Simulation summary

NaGdTiO4 (Ama2) by r²SCAN+U → volume of the conventional unit cell 424.8 Å³, number of atoms in the cell 28
Li2TaNbO6 (R3) by PBEsol → unit cell volume (hexagonal axes, 30 atoms) 332.6 Å³